Computed values

1. double perovskite Ca₂ScSbO₆, Li replacing Ca: DD-RSH-CAM (remark: further charges may be stable) transition level above valence band (0/-1) 2.03 eV, transition level below conduction band (0/-1) 5.46 eV